tetragonal CaP2N4 (I-4); r²SCAN; unit cell volume (14 atoms): 168.3 Å³; volume per atom: 12.02 Å³
trigonal Pd3P2S8 (P-3m1); PET-OMat-S+D3(BJ) (machine-learned potential); unit cell volume: 281.4 Å³; number of formula units Z: 1
monoclinic Ni2Co2GeSi3 (Pm); MACE-MPA-0 (machine-learned potential); unit cell volume: 97.96 Å³; number of formula units Z: 1; volume per atom: 12.24 Å³
trigonal In2CuPd (P-3m1); HSE; unit cell volume (4 atoms): 79.47 Å³
tetragonal InK5O2S (P4/mmm); r²SCAN; unit cell volume (Z = 1): 259.7 Å³; volume per atom: 28.85 Å³
trigonal TaSn2WS8 (P3m1); PBE+D3(BJ); unit cell volume: 239.0 Å³; number of atoms in the cell: 12
orthorhombic SnIn2ZnSb4 (Amm2); SOGGA; unit cell volume: 517.5 Å³; number of atoms in the cell: 16
Ta2CSb (P63/mmc); GGA-PBEsol; unit cell volume (8 atoms): 123.5 Å³; volume per atom: 15.44 Å³